CaAlBiO (P6_3mc) / GGA-PBEsol / Debye temperature (elastic) 273.7 K
Ga2Ti7O6 (C2/m) / r²SCAN / second-order elastic constant C46 4.0 GPa
Y5ScCu6 (Immm) / r²SCAN / ε′(633 nm) -2.8 / imaginary part of the dielectric function at 633 nm 6.4
Cs2Li2ThTe4 (C2/m) / r²SCAN+rVV10 / calculated smallest direct gap including spin–orbit coupling (SOC) 1.62 eV
tetragonal SnO(001)/cubic PbS(100) heterojunction / r²SCAN+rVV10 with HSE06 band edges / hole barrier from SnO into PbS -0.05 eV
ZnAlSbS (R3m) / TASK / calculated bandgap 0.99 eV
TiCu2P2 (P-3m1) / r²SCAN / EPC constant λ 0.13 / percentage of the electron-phonon coupling constant λ from the three lowest branches 17 % / SC transition temperature (Tc) 0.00 K / anisotropic T_c 0.00 K / Sommerfeld constant γ including the electron-phonon factor (1 + λ) 2.3 mJ/(K² mol of formula units) / spin-summed density of states at the Fermi energy 0.18 per eV per atom
NaAlNpO5 (C2/c) / r²SCAN+U / calculated minimum direct band gap 2.66 eV / calculated E_g^SOC 2.14 eV
interface of Ge with Hg0.25Zn0.5Cd0.25S, coherently strained to (110)-oriented Ge / HSE06 + SOC (remark: this method failed a lab check: barrier for electrons) / electron barrier from Ge into Hg0.25Zn0.5Cd0.25S -0.488 eV
Sc4PdZn2Al (R-3m) / r²SCAN (remark: metallic, and in good metals electrons carry most of the heat) / Pugh's ratio B/G 1.96 / longitudinal wave velocity 5.51 km s⁻¹ / shear-wave speed c_s 3.04 km s⁻¹ / average elastic wave velocity v_m 3.39 km s⁻¹ / θ_Debye 381 K / κ_L,min 0.92 W/m-K
Ta6NiRu (Pm-3), 99Ru Mössbauer effect / r²SCAN / Ru isomer shift δ (vs. Ru metal) 0.14 mm/s / quadrupole coupling eQV_zz at the Ru site 0.00 mm/s
weberite-type La3TaO7 / GW (G₀W₀@r²SCAN) / quasiparticle residue at the top of the valence band 0.76 / renormalisation factor Z at the conduction-band minimum 0.80
SrCaRe2O6 (Pmc2_1) / HSE / calculated bandgap 2.60 eV
Ba6Pt2Br3Cl (C2/m) / r²SCAN+rVV10 / density of states at the Fermi level 0.43 per eV per atom
interface of β-(Al0.625Ga0.375)2O3 with β-AlIn0.5Ga0.5O3, coherently strained to (010)-oriented β-AlIn0.25Ga0.75O3 / a dielectric-dependent hybrid + SOC (remark: this method failed a lab check: barrier for holes) / hole barrier from β-(Al0.625Ga0.375)2O3 into β-AlIn0.5Ga0.5O3 0.018 eV
CaSc2Zr3N6 (P-1), neutral Zr-site vacancy (site 1 of 2), 36-site supercell, all Δμ = 0 relative to the elemental phases / r²SCAN+D3(BJ)-ATM (remark: doubtful: it includes the strain energy of another functional's geometry) / formation energy 5.82 eV
Ba2PtAl (R3m), (11-20)-oriented surface, 4.4 Å slab / HSE (remark: doubtful: it includes the strain energy of another functional's geometry) / surface formation energy 0.41 J/m^2
amorphous Hf22.7Zr6.3Si4.3O66.7 / r²SCAN+rVV10 (remark: a learned potential made the glass) / material density 7.827 g/cm³ / Young's modulus 138 GPa / mean cation coordination number 6.16 / average bond length 2.074 Å / formation energy per atom (E_form) -3.60 eV/atom
AuSeO3 (P-1), O-site vacancy, Wyckoff 2i, x = 0.27, y = 0.66, z = 0.46, at equilibrium with the decomposition phases / r²SCAN+rVV10 with HSE06 band edges (remark: further charges may be stable) / defect formation energy at the valence band maximum (q = 0) 0.95 eV
Cr7Ge (Pm-3), under biaxial strain of -2% in the (111) plane / HISS / mean atomic volume 11.2 Å³ per atom
Ba4CaSe5 (I4/mmm) / PET-OMat-S+D3(BJ) (machine-learned potential) / min. optical phonon freq. at Γ (imag. as negative) 32.57 cm⁻¹
Na5MnZr2F15 (Cmcm) / HSE / max abs(m) in Mn atomic spheres 4.21 Bohr magnetons
CsRbHfTe3 (C2/c) / r²SCAN+rVV10 / closest Hf–Te contact distance 2.73 Å / closest Rb–Te contact distance 3.44 Å / closest Cs–Te contact distance 3.88 Å
CsLaCoCl6 (C2) / r²SCAN+U+rVV10 / E above hull 110 meV atom⁻¹ / D_calc 2.93 g/cm³